Calculated properties

r2SCAN+U predicts that orthorhombic FeAg2F5 (#71) has a max. atomic-sphere spin moment ms of 4.06 μB.

r2SCAN+rVV10 predicts that monoclinic Nb3FeSe8S2 (#6) has a max. atomic-sphere spin moment ms of 3.02 μB.

r2SCAN predicts that Cr3Rh3S8 (P-1) has a max. atomic-sphere spin moment ms of 2.93 μB.

r2SCAN+U gives TlCeW2O8 (C2/c) a max. atomic-sphere spin moment ms of 0.94 μB.

r2SCAN gives monoclinic FeNiS4 (#14) a max. atomic-sphere spin moment ms of 1.23 μB, an average spin splitting in the highest 1 eV of occupied states of 0.056 eV, a splitting between spin-up and spin-down bands averaged over the bottom 1 eV of empty states of 0.047 eV and an energy of the most stable non-altermagnetic spin configuration with respect to the most stable altermagnetic one of 33 meV per magnetic atom.

r2SCAN+U gives monoclinic SrCoCmSbO6 (#8) a max. atomic-sphere spin moment ms of 6.43 μB.

r2SCAN predicts that monoclinic PdHgF5 (#15) has a max. atomic-sphere spin moment ms of 0.48 μB and an energy of the most stable non-altermagnetic spin configuration with respect to the most stable altermagnetic one of -1.7 meV per magnetic atom.